Calculated properties

[r²SCAN+rVV10] tetragonal Al2GeS(110) slab (space group I-42d): valence band maximum below the vacuum level = 5.2 eV
[rigid-ion Morse (force field)] orthorhombic Ba2MgO3 (space group Immm) (remark: without LO-TO splitting): highest-frequency Γ mode without LO–TO splitting = 461 1/cm